Simulation summary

Task: estimate the PET-OMAD-S (machine-learned potential) result for orthorhombic lanthanum monoselenide (No. 71).
Answer: unit cell volume (Z = 2) 109.1 Å³

Q: What does r2SCAN+rVV10 give for trigonal Cu5C3N (No. 156)?
A: The unit cell volume is 80.28 Å³ and the number of atoms in the cell is 9.

Q: What does PET-OMat-S (machine-learned potential) give for orthorhombic Co2Nb (No. 71)?
A: The unit cell volume (Z = 2) is 78.82 Å³.

Task: estimate the PBE result for tetragonal germanium (No. 96).
Answer: unit cell volume 259.2 Å³ and number of atoms in the cell 12

Q: What does r²SCAN give for monoclinic Ni5Sb (No. 12)?
A: The unit cell volume (12 atoms) is 142.3 Å³.

Q: What does PBEsol give for tetragonal Zn2Ir4NbHf (No. 123)?
A: The unit cell volume is 119.6 Å³ and the number of atoms in the cell is 8.

Q: What does MS2 give for tetragonal Sn2ZnK2Se6 (No. 130)?
A: The unit cell volume (44 atoms) is 1345 Å³ and the volume per atom is 30.57 Å³.

Q: What does MACE-MPA-0 (machine-learned potential) give for monoclinic ordered Ba1.5Sr0.5SnS4 (No. 5)?
A: The unit cell volume (28 atoms) is 853.3 Å³ and the volume per atom is 30.48 Å³.